[r²SCAN+rVV10 with HSE06 band edges] stannite CdAg2GeSe4, substitutional Sb impurity at the Ge site (Sb(Ge)), at the allowed chemical potentials that minimize its formation energy: formation energy with the Fermi level at midgap = 0.71 eV
[DFT-r2SCAN] InCu3Au2 (P-62m, no. 189): V/N = 15.3 A^3/atom
[TM] Ga3InBa (I-4m2, no. 119): formation enthalpy = -0.46 eV atom⁻¹
[DFT-r2SCAN] CsP4H7 (P1, no. 1): formation energy relative to the convex hull = 40 meV/atom, energy of cohesion = 2.68 eV atom⁻¹, ρ = 2.08 g/cm^3
[DFT-r2SCAN] CrCuKSe3 (P21/m, no. 11): formation enthalpy = -0.83 eV atom⁻¹
[DFT-HSE06] LaTaO4 (I41/a), +3.6% biaxial strain in the (001) plane, other dimensions held: minimum optical phonon frequency ω_min at the Γ point (imaginary modes negative) = 85.31 cm^-1
[DFT-r2SCAN] SnCuY (P63mc, no. 186): ρλ figure of merit along the worst transport axis = 145 ×10⁻¹⁶ Ω m²
[DFT-r2SCAN] GaAlIn2S6 (P1, no. 1), constrained to the In2AlGaSe6 lattice: static k value = 9.4
[DFT-r2SCAN] HfMg14Ca (P-6m2, no. 187): real dielectric function ε1(633 nm) = -22, imaginary part of the relative permittivity at 633 nm = 18
[r²SCAN+U] FeZnAc2O6 (C2/m, no. 12): calculated VBM–CBM gap = 0.00 eV
[DFT-r2SCAN] BaNa2O (P4/nmm, no. 129): shear modulus μ = 11 GPa, modulus of elasticity in tension = 28 GPa
[WC] CuLa4Mg (P4/mmm, no. 123) (remark: doubtful): DOS within ~0.2 eV of EF = 1.365 states/eV per atom
[DFT-r2SCAN] Rh3Pt3Sn2 (Pmmm): V/N = 15.7 A^3/atom
[DFT-r2SCAN] Rb3O4F (Immm, no. 71): formation energy relative to the convex hull = 27 meV/atom, energy of cohesion = 3.20 eV atom⁻¹, ρ = 3.40 g/cm^3
[DFT-r2SCAN] wurtzite-derived Mg2SbN3 (Cmc21, no. 36), N 1s core level, reference: TiN, in space group 225: binding energy below the valence band edge = 395.02 eV, XPS binding energy shift = -2.15 eV, initial-state BE shift = -3.01 eV, screening contribution to ΔEB = 0.86 eV
[DFT-r2SCAN] PdGa5 (P21/m): Fermi-level density of states = 0.21 per eV per atom
[DFT-r2SCAN] amorphous hafnium zirconium oxynitride (Hf0.91Zr0.09O0.858N0.761) (remark: a learned potential made the glass): static relative permittivity εr = 24.098
[DFT-r2SCAN] fluorite-type nickel disilicide, interstitial F (F(i)) diffusion: 3D migration barrier = 1.00 eV
[r²SCAN shifted to the HSE06 gap with spin–orbit coupling] Bi3Mg3La (R-3, no. 148): n(0) = 3.79, ε∞ = 14.4, refractive index at 589 nm = 4.26, Δn(λ → ∞) = 0.250, Δn(589 nm) = 0.229, threshold energy for direct absorption of 1 per micrometer = 0.92 eV
[DFT-r2SCAN] HfNa3F7 (Cm, no. 8): energy separation ΔE to the next valence band = 0.10 eV
[DFT-r2SCAN] Sn3Sc2La3 (P63/mcm, no. 193): on-site magnetic moment m_La = 0.18 μB, on-site magnetic moment m_Sc = 0.42 μB, on-site magnetic moment m_Sn = -0.06 μB
[rev-vdW-DF2] Rb2PdOSe (Imm2), +5.4% shear strain between [010] and [001]: energy relative to the unstrained structure = 1.699 meV/atom, shear stress τ = 0.367 GPa
[DFT-r2SCAN] CdP2O6 (C2/c), at 300 K: cubic-to-harmonic force ratio in percent at classical thermal displacements = 13
[DFT-HSE06] Np2PbBr8 (C2/m, no. 12): calculated minimum vertical gap between the valence and conduction bands = 3.12 eV